Calculated properties

wurtzite ZnTe (P63mc) by HSE06+D3 => total magnetic moment per formula unit 0.00 μB
CoNi₂Cu₃Al₆ (Pm, no. 6) by hybrid DFT (HSE06) (remark: another spin order may be lower) => total magnetic moment per formula unit 1.00 μB
W₅Co (Cmmm, no. 65) by hybrid DFT (HSE06) (remark: another spin order may be lower) => total magnetic moment per formula unit 2.50 μB
Bi2O2Te (I4/mmm) by hybrid DFT (HSE06) => total magnetic moment per formula unit 0.00 μB